DFT results

compound & symmetry & case & theory & remark & result \\
\hline
MgSO$_4$·5H$_2$O & P$\bar{1}$ & electrons & r2SCAN + spin-orbit coupling & - & absolute Seebeck coefficient S(T = 600 K) at doping level N = 1e+18 cm⁻³ -498 μV/K; absolute Seebeck coefficient S(T = 600 K) at doping level N = 1e+19 cm⁻³ -303 μV/K; absolute Seebeck coefficient S(T = 600 K) at doping level N = 1e+20 cm⁻³ -128 μV/K \\
pseudobrookite TiSc$_2$O$_5$ & - & electrons & HSE06 + spin-orbit coupling & - & absolute Seebeck coefficient S(T = 600 K) at doping level N = 1e+18 cm⁻³ -835 μV/K; absolute Seebeck coefficient S(T = 600 K) at doping level N = 1e+19 cm⁻³ -637 μV/K; absolute Seebeck coefficient S(T = 600 K) at doping level N = 1e+20 cm⁻³ -438 μV/K; absolute Seebeck coefficient S(T = 600 K) at doping level N = 1e+21 cm⁻³ -240 μV/K \\
Bi$_2$Ca$_2$Sr$_2$Se & I4/mmm & electrons & r2SCAN + spin-orbit coupling & The undoped crystal's own electrons and holes change the coefficient by 10 μV/K or more up to 10¹⁸ per cm³ at 900 K, and the second set's often at heavier doping and lower temperature too. Those values hang on the gap, and on giving electrons and holes the same relaxation time. r2SCAN usually makes a gap too narrow. HSE06 gives these bands a gap of 0.48 eV & absolute Seebeck coefficient S(T = 600 K) at doping level N = 1e+18 cm⁻³ -459 μV/K; absolute Seebeck coefficient S(T = 600 K) at doping level N = 1e+19 cm⁻³ -273 μV/K; absolute Seebeck coefficient S(T = 600 K) at doping level N = 1e+20 cm⁻³ -128 μV/K; absolute Seebeck coefficient S(T = 600 K) at doping level N = 1e+21 cm⁻³ -72 μV/K \\
YBa$_3$B$_9$O$_{18}$ & P6$_3$/m & electrons & HSE06 + spin-orbit coupling & - & absolute Seebeck coefficient S(T = 600 K) at doping level N = 1e+18 cm⁻³ -496 μV/K; absolute Seebeck coefficient S(T = 600 K) at doping level N = 1e+19 cm⁻³ -300 μV/K; absolute Seebeck coefficient S(T = 600 K) at doping level N = 1e+20 cm⁻³ -120 μV/K \\